compound & space group & case & theory & minimum optical phonon frequency ω$_{min}$ at the Γ point (imaginary modes negative) [cm⁻¹] & mean clamped-ion dielectric constant & isotropically averaged refractive index n(λ → ∞) \\
\hline
Rb$_2$SeBr$_4$ & I4/mmm & (110) plane strained biaxially by +1% & PBEsol & 26.34 & 3.418 & 1.849 \\